Computed values

| Crystal | Symmetry | Functional | Result |
|---|---|---|---|
| AsBa$_2$Pt$_6$Sn | C2/m | r2SCAN | mean Bader basin volume (Ba) 26.0 Å³; mean Bader basin volume (Pt) 23.5 Å³; mean Bader basin volume (Sn) 19.7 Å³; mean Bader basin volume (As) 17.1 Å³ |
| Ca$_2$Ga$_5$Pd | Cmcm | r2SCAN | interband ε2 (0.5 eV) 68; interband ε2 (0.75 eV) 58; interband ε2 (1 eV) 43; interband ε2 (1.25 eV) 36; interband ε2 (1.5 eV) 34; interband ε2 (2 eV) 25 |